Simulation summary

| compound | symmetry | system | theory | remark | result |
|---|---|---|---|---|---|
| Ti6AlGe | P-6m2 | - | r2SCAN | - | avg. Bader vol. (Ti) 14.1 Å3; avg. Bader vol. (Al) 21.6 Å3; avg. Bader vol. (Ge) 23.8 Å3 |
| Sr3B6O11(OH)2 | P-1 | - | r2SCAN | - | G-modulus 43.9 GPa; elastic modulus 113 GPa; Poisson's ratio ν 0.29; ρ<sub>calc</sub> 3.57 g/cm^3; inverse volume compressibility 88.0 GPa; universal anisotropy factor A<sub>U</sub> 0.64 |
| L12 Pt3Ga | Pm-3m | - | r2SCAN | - | ρ<sub>calc</sub> 18.23 g/cm^3; formation energy with respect to competing phases 21 meV atom⁻¹; cohesive energy (E<sub>coh</sub>) 5.43 eV/atom; N(E<sub>F</sub>) 0.68 per eV per atom |
| tetragonal Ga<sub>2</sub>Au<sub>2</sub>La | No. 139 | - | r2SCAN | - | plasma energy 5.48 eV; √⟨v_F²⟩ 7.11 ×10⁵ m/s; λ × ρ<sub>0</sub> 12.6 ×10⁻¹⁶ Ω m²; ω<sub>p</sub>,min 5.26 eV; ω<sub>p</sub>,max 5.90 eV; ρλ product along the best axis 11.1 ×10⁻¹⁶ Ω m² |
| orthorhombic SnCu<sub>2</sub>Te<sub>3</sub> | No. 44 | - | HSE06 | doubtful | calculated direct gap E<sub>g</sub>,dir 0.255 eV |
| Ba2LaCu5S6 | C2/m | at 300 K | r2SCAN | - | median free path ℓ of the phonons that carry heat 21 nm; v<sub>median</sub> of heat-carrying phonons 2.1 km s⁻¹; τ<sub>median</sub> of heat-conducting phonons 9.2 ps |
| monoclinic Sr<sub>2</sub>KIO<sub>6</sub> | No. 14 | - | r2SCAN | - | K 3p electron count per atom (filled states) 5.9; mean energy of the filled potassium 3p states measured from the valence band edge -11.58 eV; I 5p electron count per atom (filled states) 1.4; mean energy of the filled iodine 5p states measured from the valence band edge -5.55 eV; O 2p electron count per atom (filled states) 5.1; mean energy of the filled oxygen 2p states measured from the valence band edge -1.87 eV |
| delafossite AgRhO2 | R-3m | holes | r2SCAN+SOC | The undoped crystal's own electrons and holes change the coefficient by 10 μV/K or more up to 10¹⁸ per cm³ at 600 K and up to 10¹⁹ at 900 K, and the second set's often at heavier doping and lower temperature too. Those values, of which some even have their sign reversed, hang on the gap, and on giving electrons and holes the same relaxation time. r2SCAN usually makes a gap too narrow. HSE06 gives these bands a gap of 2.12 eV | Seebeck coefficient at 300 K and a carrier concentration of 1e+18 cm⁻³ 753 uV/K; Seebeck coefficient at 300 K and a carrier concentration of 1e+19 cm⁻³ 555 uV/K; Seebeck coefficient at 300 K and a carrier concentration of 1e+20 cm⁻³ 358 uV/K; Seebeck coefficient at 300 K and a carrier concentration of 1e+21 cm⁻³ 169 uV/K |